Calculated properties

crystal	theory	remark	ion-clamped dielectric constant	total static dielectric constant
glassy Al<sub>38.5</sub>Zr<sub>2.5</sub>O<sub>52</sub>N<sub>7.1</sub>	r²SCAN+rVV10	a learned potential made the glass	3.14	9.47
glassy In-Sn-W-O (cation ratio In:Sn:W = 68:26:6)	r²SCAN+rVV10	a learned potential made the glass	4.43	16.0
glassy Al<sub>40.1</sub>Si<sub>2.6</sub>O<sub>41.3</sub>N<sub>16</sub>	r²SCAN+rVV10	a learned potential made the glass	3.19	8.76
glassy Al<sub>28</sub>Ca<sub>8.5</sub>Si<sub>5.9</sub>O<sub>47.8</sub>N<sub>9.8</sub>	r²SCAN+rVV10	a learned potential made the glass	3.00	8.95
glassy B<sub>0.421</sub>C<sub>0.274</sub>N<sub>0.305</sub>:H (5 at.% H, 2.965 g/cc)	r²SCAN+rVV10	a learned potential made the glass; the glass is under strong stress	6.94	11.5